Calculated properties

r2SCAN run on monoclinic SrSb2Te4 in P2_1/m finished: net magnetic moment = 0.00 μB/formula unit